r²SCAN gives tetragonal MoTa₅ (P4/mmm) a cell volume of 105.5 Å³, a number of formula units Z of 1 and a volume per atom of 17.58 Å³. HSE gives monoclinic Sn₃Ge (C2/m) a cell volume of 511.3 Å³ and a number of formula units Z of 4. r²SCAN predicts that PbSn2Te2Se (C2) has a cell volume of 769.7 Å³ and a number of atoms in the cell of 24. r²SCAN predicts that HoFe4Al8 (I4/mmm) has a cell volume of 377.5 Å³ and a number of atoms in the cell of 26.